First-principles data

Within optPBE-vdW, TiRhPdAg (Pmmm, No. 47) is found to have a volume of the conventional unit cell (4 atoms) of 61.93 Å³ and a volume per atom of 15.48 Å³.
Within DFT-r2SCAN, SrSnN2 (I-42d, No. 122) is found to have a volume of the conventional unit cell of 271.8 Å³ and a number of atoms in the cell of 16.
Within DFT-r2SCAN, BaSrAuSi3 (Fmmm, No. 69) is found to have a volume of the conventional unit cell (Z = 8) of 1199 Å³ and a volume per atom of 24.97 Å³.
Sr2HfSnO6 (C2/m, No. 12) was studied in SevenNet-0+D3(BJ) (machine-learned potential), where its volume of the conventional unit cell equals 271.9 Å³ and its number of atoms in the cell equals 20.